First-principles data

We ran DFT-r2SCAN on monoclinic K$_{3}$Ag$_{2}$Zr$_{4}$F$_{23}$ in P2$_{1}$/c and found that its E$_{hull}$ is 2 meV per atom, its cohesive energy (E$_{coh}$) is 5.00 eV per atom and its D$_{calc}$ is 4.23 g/cm3.
When monoclinic Cs$_{3}$In$_{2}$P$_{3}$ in P2$_{1}$/m is calculated with r2SCAN+rVV10, the E$_{hull}$ is 0.0 meV per atom, the cohesive energy (E$_{coh}$) is 2.84 eV per atom and the D$_{calc}$ is 4.54 g/cm3.
When tetragonal Ba$_{2}$RuO$_{5}$ in I4mm is calculated with DFT-r2SCAN, the E$_{hull}$ is 106 meV per atom, the cohesive energy (E$_{coh}$) is 5.13 eV per atom and the D$_{calc}$ is 5.43 g/cm3.
We ran DFT-r2SCAN on K4Er3InO8 in R-3m and found that its E$_{hull}$ is 18 meV per atom and its D$_{calc}$ is 6.11 g/cm3.